DFT results

| formula | symmetry | functional | cell volume (Z = 1) [Å³] |
|---|---|---|---|
| cubic Ge3U | Pm-3m, #221 | TM | 70.34 |